Computed values

[r²SCAN] VCrBe4 (F-43m): net magnetic moment = 0.7 μB per formula unit
[r2SCAN+rVV10] Y3InSe6 (Cmc21): total moment μ_tot = 0.00 μB per formula unit
[r2SCAN+rVV10] CsAg4Sb2 (R-3m): magnetic moment = 0.00 μB/formula unit
[r2SCAN+rVV10] MgCd4Se5 (I-4): total magnetic moment = 0.00 μB/formula unit
[r²SCAN] Ca5Y4O11 (C2/m): total spin moment = 0.00 μB/formula unit
[DFT-LDA] Mn2SSe (P-6m2): total magnetic moment = 0.00 μB/formula unit
[r²SCAN] BiCuO3 (R3c): magnetic moment per formula unit = 0.00 μB
[DFT-LDA] Fe5Ir (Cmmm): total moment μ_tot = 12.92 μB per formula unit
[r2SCAN+U+rVV10] Rb2NbVBr6 (P-3m1): net moment per formula unit = 0.00 μB
[r2SCAN+rVV10] Na2SnAs2 (Pna21): net magnetic moment = 0.00 μB per formula unit
[r²SCAN] WOs2Rh2 (P63/mmc): total moment μ_tot = 0.00 μB per formula unit
[GGA-PBEsol] V4Pd4Ag3Au (C2) (remark: doubtful): magnetic moment per formula unit = 0.07 μB
[r2SCANh] defect chalcopyrite zinc aluminum selenide: total moment μ_tot = 0.00 μB per formula unit
[r2SCAN+U] Sr4NiTaO8 (Cmmm) (remark: the magnetic order is undecided): net moment = 1.00 μB/formula unit
[r²SCAN] double perovskite Ca2CrOsO6: net moment = 0.00 μB/formula unit
[r²SCAN] CaVO2 (I41/amd): magnetic moment per formula unit = 0.00 μB